1. orthorhombic Ca3Zn9Ge2 in Immm: DFT-r2SCAN unit cell volume 516.3 Å³, number of atoms in the cell 28
2. CaCdZn2Te4 in R3m: r2SCAN+D3(BJ)-ATM unit cell volume (hexagonal axes, 24 atoms) 796.0 Å³
3. orthorhombic ZrTaPt8 in Cmmm: DFT-HSE06 unit cell volume (Z = 2) 316.6 Å³
4. orthorhombic AgAu14Ge in Amm2: DFT-r2SCAN unit cell volume 561.6 Å³, number of formula units Z 2, volume per atom 17.55 Å³
5. trigonal NaFeO6Br in P312: DFT-HSE06 unit cell volume (Z = 1) 104.9 Å³, volume per atom 11.65 Å³
6. tetragonal SrPbHf2O6 in P4/mmm: DFT-PBEsol unit-cell volume 137.9 Å³, number of formula units Z 1
7. orthorhombic MgHf2N in Cmcm: DFT-r2SCAN conventional cell volume (16 atoms) 268.2 Å³
8. monoclinic HfZr2C in Cm: DFT-r2SCAN cell volume 2936 Å³, number of atoms in the cell 160
9. rhombohedral Ca2AgPt3 in R-3m: DFT-PBEsol cell volume V (hexagonal axes, Z = 3) 339.1 Å³
10. tetragonal Mg5Hf3 in P4/mmm: PET-OMat-S (machine-learned potential) unit-cell volume 179.6 Å³, number of atoms in the cell 8
11. TaI4Br in P-1: r2SCAN+rVV10 cell volume V (12 atoms) 453.0 Å³
12. trigonal RhNi2Al3 in P-3m1: HSE03 unit cell volume 74.05 Å³, number of atoms in the cell 6
13. hexagonal Zr6SiP2 in P-62m: r2SCAN+SOC unit cell volume 171.5 Å³, number of atoms in the cell 9
14. langasite-type Sr3Ga3TaSi2O14: DFT-r2SCAN volume of the unit cell 303.8 Å³, number of atoms in the cell 23
15. cubic Mg2Ta2O7 in Fd-3m: SevenNet-l3i5 (machine-learned potential) cell volume 1085 Å³, number of atoms in the cell 88
16. CuGaGe2P4 in Pc: DFT-r2SCAN unit cell volume 309.6 Å³, number of atoms in the cell 16
17. tetragonal ZrSiS in P4/nmm: revPBE volume of the conventional unit cell (6 atoms) 104.3 Å³
18. rhombohedral TiTaW2Mo4 in R-3m: PET-OMat-S (machine-learned potential) cell volume V (hexagonal axes) 386.1 Å³, number of atoms in the cell 24
19. Sc2TaCo3 in P4/mmm: DFT-HSE06 (remark: doubtful: the cell isn't fully relaxed) unit cell volume (6 atoms) 94.50 Å³
20. tetragonal V3Ta2Al in P4/mmm: PET-OMat-S (machine-learned potential) cell volume 92.96 Å³, number of formula units Z 1, volume per atom 15.49 Å³
21. AlB2-type HfB2 in P6/mmm: DFT (LDA) volume of the conventional unit cell (Z = 1) 28.67 Å³
22. 3R-MoSSe: optB88-vdW unit cell volume (hexagonal axes) 177.1 Å³, number of atoms in the cell 9
23. monoclinic BiSb7Te12 in C2/m: r2SCAN+D4 unit cell volume (Z = 4) 2672 Å³
24. orthorhombic Ga3Al3P5As in Pmm2: MACE-MPA-0 (machine-learned potential) unit cell volume (12 atoms) 254.6 Å³